{"formula": "PtTe2/Bi2Te3 bilayer", "xc": "HSE06 with r²SCAN's spin-orbit shift", "remark": "unreliable, as it has next to no gap", "theoretical upper sheet's gap [eV]": 0.646}